| Crystal | Symmetry | Method | Result |
|---|---|---|---|
| monoclinic La-Al-Sn compound La<sub>3</sub>Al<sub>4</sub>Sn<sub>2</sub> | C2/m, #12 | r2SCAN meta-GGA | imaginary part of the interband dielectric function at 3 eV 17; imaginary part of the interband dielectric function at 5 eV 8.6 |
| orthorhombic Ta-W-Ru compound Ta<sub>6</sub>WRu<sub>5</sub> | Immm, #71 | r2SCAN meta-GGA | imaginary part of the interband dielectric function at 0.5 eV 91; imaginary part of the interband dielectric function at 0.75 eV 47; imaginary part of the interband dielectric function at 1 eV 30; imaginary part of the interband dielectric function at 1.25 eV 23; imaginary part of the interband dielectric function at 1.5 eV 23; imaginary part of the interband dielectric function at 2 eV 25 |
| cubic Ti<sub>4</sub>Ni<sub>2</sub>C (titanium nickel carbide) | Fd-3m, #227 | r2SCAN meta-GGA | imaginary part of the interband dielectric function at 0.5 eV 84; imaginary part of the interband dielectric function at 0.75 eV 42; imaginary part of the interband dielectric function at 1 eV 31; imaginary part of the interband dielectric function at 1.25 eV 26; imaginary part of the interband dielectric function at 1.5 eV 21; imaginary part of the interband dielectric function at 2 eV 16 |
| orthorhombic Sc<sub>2</sub>NiSi<sub>3</sub> (scandium nickel silicide) | Fmmm, #69 | r2SCAN meta-GGA | imaginary part of the interband dielectric function at 0.5 eV 37; imaginary part of the interband dielectric function at 0.75 eV 26; imaginary part of the interband dielectric function at 1 eV 16; imaginary part of the interband dielectric function at 1.25 eV 17; imaginary part of the interband dielectric function at 1.5 eV 19; imaginary part of the interband dielectric function at 2 eV 19 |
| orthorhombic Pd-Cu-Zn compound Pd<sub>6</sub>CuZn<sub>5</sub> | Cmmm, #65 | r2SCAN meta-GGA | imaginary part of the interband dielectric function at 0.5 eV 27; imaginary part of the interband dielectric function at 0.75 eV 14; imaginary part of the interband dielectric function at 1 eV 15; imaginary part of the interband dielectric function at 1.25 eV 14; imaginary part of the interband dielectric function at 1.5 eV 14; imaginary part of the interband dielectric function at 2 eV 13 |
| ZrPtGa2 | Cmcm | r2SCAN meta-GGA | imaginary part of the interband dielectric function at 3 eV 16; imaginary part of the interband dielectric function at 5 eV 12 |
| tetragonal Nb-Cr-Ni compound NbCr<sub>2</sub>Ni<sub>9</sub> | P4/mmm, #123 | r2SCAN meta-GGA | imaginary part of the interband dielectric function at 3 eV 21; imaginary part of the interband dielectric function at 5 eV 7.5 |
| tetragonal Y-Hf-Pd compound YHfPd<sub>2</sub> | P4/mmm, #123 | r2SCAN meta-GGA | imaginary part of the interband dielectric function at 0.5 eV 53; imaginary part of the interband dielectric function at 0.75 eV 27; imaginary part of the interband dielectric function at 1 eV 16; imaginary part of the interband dielectric function at 1.25 eV 16; imaginary part of the interband dielectric function at 1.5 eV 14; imaginary part of the interband dielectric function at 2 eV 9.0 |
| ErPd₃S₄ | Pm3̄n, no. 223 | r2SCAN meta-GGA | imaginary part of the interband dielectric function at 3 eV 9.8; imaginary part of the interband dielectric function at 5 eV 7.7 |
| tetragonal Sr<sub>2</sub>IrBiN (strontium iridium bismuth nitride) | P4/mmm, #123 | r2SCAN+rVV10 | imaginary part of the interband dielectric function at 0.5 eV 23; imaginary part of the interband dielectric function at 0.75 eV 26; imaginary part of the interband dielectric function at 1 eV 12; imaginary part of the interband dielectric function at 1.25 eV 7.5; imaginary part of the interband dielectric function at 1.5 eV 6.4; imaginary part of the interband dielectric function at 2 eV 5.6 |
| YPt2In3 | P6/mmm | r2SCAN meta-GGA | imaginary part of the interband dielectric function at 0.5 eV 53; imaginary part of the interband dielectric function at 0.75 eV 29; imaginary part of the interband dielectric function at 1 eV 17; imaginary part of the interband dielectric function at 1.25 eV 11; imaginary part of the interband dielectric function at 1.5 eV 12; imaginary part of the interband dielectric function at 2 eV 11 |
| tetragonal Ba-Ag-In compound BaAg<sub>4</sub>In<sub>4</sub> | P4<sub>2</sub>/nmc, #137 | r2SCAN meta-GGA | imaginary part of the interband dielectric function at 3 eV 8.5; imaginary part of the interband dielectric function at 5 eV 3.2 |
| Li3TiPt4 | I4/mmm | r2SCAN meta-GGA | imaginary part of the interband dielectric function at 0.5 eV 47; imaginary part of the interband dielectric function at 0.75 eV 71; imaginary part of the interband dielectric function at 1 eV 77; imaginary part of the interband dielectric function at 1.25 eV 49; imaginary part of the interband dielectric function at 1.5 eV 33; imaginary part of the interband dielectric function at 2 eV 19 |
| orthorhombic Sc<sub>3</sub>Ge<sub>7</sub> (scandium germanide) | Cmmm, #65 | r2SCAN meta-GGA | imaginary part of the interband dielectric function at 3 eV 20; imaginary part of the interband dielectric function at 5 eV 9.0 |
| monoclinic Sn<sub>5</sub>TeSe<sub>5</sub> | C2/m, #12 | r2SCAN+rVV10 | imaginary part of the interband dielectric function at 0.5 eV 47; imaginary part of the interband dielectric function at 0.75 eV 19; imaginary part of the interband dielectric function at 1 eV 9.7; imaginary part of the interband dielectric function at 1.25 eV 5.4; imaginary part of the interband dielectric function at 1.5 eV 11; imaginary part of the interband dielectric function at 2 eV 26 |
| triclinic Ta-Nb-Au compound Ta<sub>3</sub>NbAu | P-1, #2 | r2SCAN meta-GGA | imaginary part of the interband dielectric function at 3 eV 16; imaginary part of the interband dielectric function at 5 eV 13 |
| Sr2IrSi | Amm2 | r2SCAN meta-GGA | imaginary part of the interband dielectric function at 0.5 eV 19; imaginary part of the interband dielectric function at 0.75 eV 22; imaginary part of the interband dielectric function at 1 eV 19; imaginary part of the interband dielectric function at 1.25 eV 14; imaginary part of the interband dielectric function at 1.5 eV 16; imaginary part of the interband dielectric function at 2 eV 14 |
| SrRuPdGe2 | I-4m2 | r2SCAN meta-GGA | imaginary part of the interband dielectric function at 3 eV 12; imaginary part of the interband dielectric function at 5 eV 5.3 |
| cubic Hf-Mo-Zn compound HfMoZn<sub>4</sub> | F-43m, #216 | r2SCAN meta-GGA | imaginary part of the interband dielectric function at 3 eV 20; imaginary part of the interband dielectric function at 5 eV 7.8 |
| tetragonal Au-Be compound Au<sub>4</sub>Be<sub>3</sub> | I4/mmm, #139 | r2SCAN meta-GGA | imaginary part of the interband dielectric function at 3 eV 7.6; imaginary part of the interband dielectric function at 5 eV 6.7 |
| monoclinic LaMgSi (lanthanum magnesium silicide) | C2/m, #12 | r2SCAN meta-GGA | imaginary part of the interband dielectric function at 3 eV 15; imaginary part of the interband dielectric function at 5 eV 8.5 |
| orthorhombic La-Pd-Sn compound LaPd<sub>5</sub>Sn<sub>2</sub> | Immm, #71 | r2SCAN meta-GGA | imaginary part of the interband dielectric function at 0.5 eV 80; imaginary part of the interband dielectric function at 0.75 eV 45; imaginary part of the interband dielectric function at 1 eV 37; imaginary part of the interband dielectric function at 1.25 eV 29; imaginary part of the interband dielectric function at 1.5 eV 22; imaginary part of the interband dielectric function at 2 eV 18 |
| Ti2SbS6 | C2/m | r2SCAN+rVV10 | imaginary part of the interband dielectric function at 0.5 eV 5.3; imaginary part of the interband dielectric function at 0.75 eV 14; imaginary part of the interband dielectric function at 1 eV 7.9; imaginary part of the interband dielectric function at 1.25 eV 7.1; imaginary part of the interband dielectric function at 1.5 eV 7.2; imaginary part of the interband dielectric function at 2 eV 7.0 |
| Mn3CP | Cmcm | r2SCAN meta-GGA | imaginary part of the interband dielectric function at 0.5 eV 49; imaginary part of the interband dielectric function at 0.75 eV 35; imaginary part of the interband dielectric function at 1 eV 38; imaginary part of the interband dielectric function at 1.25 eV 34; imaginary part of the interband dielectric function at 1.5 eV 29; imaginary part of the interband dielectric function at 2 eV 21 |